DFT results

With r²SCAN, we obtain for GdInO2 [C2/m, monoclinic] (remark: the magnetic order is undecided) a net moment of 0.00 μB/formula unit.
Calculations on In2GeTe3 [Immm, orthorhombic] with r²SCAN+rVV10 yield a magnetic moment of 0.00 μB per formula unit.
Calculations on Bi8Ga14TiRuO36 [P1] with r²SCANh yield a total magnetic moment of 0.00 μB/formula unit.
With r²SCAN+rVV10, we obtain for In3Te2 [R-3m, rhombohedral] a net moment of 0.00 μB per formula unit.
Calculations on BeNi3S4 [P-4m2] with r²SCAN (remark: the magnetic order is undecided) yield a magnetic moment of 0.00 μB/formula unit.
With GGA-PBEsol, we obtain for CoFe2Ni [P4mm] (remark: another spin order may be lower) a magnetic moment of 7.31 μB/formula unit.
With r²SCANh, we obtain for Cd2Zn2PS2Br [P2221] a net magnetic moment per formula unit of 0.00 μB.
Calculations on ScTi4Se8 [C2, monoclinic] with r²SCAN yield a magnetic moment per formula unit of 0.00 μB.
Calculations on Tb2Ni2Cd [Cmmm, orthorhombic] with r²SCAN (remark: 4f moments left out) yield a magnetic moment of 0.00 μB per formula unit.
Calculations on Hg2GeSe4 [I-42m, tetragonal] with GGA-PBE yield a net magnetic moment of 0.00 μB per formula unit.
With r²SCAN+rVV10, we obtain for ScSbS3 [R-3, rhombohedral] a magnetic moment of 0.00 μB/formula unit.
With HSE, we obtain for bismuth niobate [P2/c, monoclinic] a total magnetic moment of 0.00 μB/formula unit.